DFT results

We ran r²SCAN with HSE06 band edges on a F vacancy in apatite-type Ba5V3O12F and found that its emission width at 300 K (hole capture at charge 0) is 0.49 eV.

We ran r²SCAN with HSE06 band edges on Cr on Sn's site in Ca2Al2Sn2O9 in Pbcn and found that its emission width at 300 K (hole capture at charge -1) is 0.67 eV.

We ran r²SCAN+rVV10 with HSE06 band edges on Sb on Ga's site in Ga2SbAs in I-42d and found that its emission width at 300 K (hole capture at charge 0) is 0.25 eV.

When a Cl-on-O substitution in Ba1 O8 P2 Si1 in C2/m (lattice site 4i, frac. coords [0.32, 0, 0.88]) is calculated with r²SCAN with HSE06 band edges, the emission width at 300 K (hole capture at charge -1) is 0.89 eV.